Simulation summary

monoclinic Ni-Ir-Ga compound Ni3IrGa2 (P2/m)
functional: r2SCAN
energy above hull: 71 meV/atom
cohesive energy: 4.72 eV/atom
states at Fermi level: 0.65 per eV per atom
unenhanced Sommerfeld coefficient: 9.18 mJ/(mol K²)
density: 11.57 g/cm³
formation energy with spin-orbit coupling: -0.265 eV/atom

YAuBi2 (P4/nmm)
functional: r2SCAN+rVV10
energy above hull: 62 meV/atom
cohesive energy: 3.89 eV/atom
states at Fermi level: 0.33 per eV per atom
unenhanced Sommerfeld coefficient: 3.08 mJ/(mol K²)
density: 11.39 g/cm³
formation energy with spin-orbit coupling: -0.552 eV/atom